| Crystal | Method | Remark | Allen–Feldman thermal conductivity κAF at room temperature [W/m·K] | Thermal diffusivity (300 K) [mm²/s] |
|---|---|---|---|---|
| amorphous hafnium yttrium zirconium oxynitride (Y/(Hf+Y+Zr) = 0.19, Zr/(Hf+Y+Zr) = 0.14, N/(N+O) = 0.47) | r2SCAN+rVV10 | a learned potential made the glass; this method failed its lab check; its conductivities tend to be low | 0.809 | 0.342 |